crystal	symmetry	theory	remark	result
Zr6AgSb2	P-62m	DFT-r2SCAN	-	volume of the conventional unit cell (9 atoms) 201.2 Å³; volume per atom 22.35 Å³
Fe6GeZn	#123	r²SCAN+rVV10	-	volume of the conventional unit cell (8 atoms) 95.11 Å³
LuInGa2N4	I-4	DFT-PBEsol	-	volume of the conventional unit cell (16 atoms) 215.7 Å³
NaAu3ZrSe2S2	Cmm2	DFT-PBEsol	doubtful: two programs disagree under PBEsol	volume of the conventional unit cell (Z = 2) 446.6 Å³; volume per atom 24.81 Å³
LiO2Y	#166	DFT (LDA)	-	volume of the conventional unit cell (hexagonal axes, Z = 3) 173.2 Å³; volume per atom 14.43 Å³
BaCdS2	#62	DFT-PBEsol	-	volume of the conventional unit cell (Z = 4) 410.5 Å³
HfO6Zn2Zr	#123	SevenNet-l3i5 (machine-learned potential)	-	volume of the conventional unit cell (10 atoms) 140.0 Å³; volume per atom 14.00 Å³
CsO8P2Sb	#147	DFT-PBE	-	volume of the conventional unit cell 198.4 Å³; number of formula units Z 1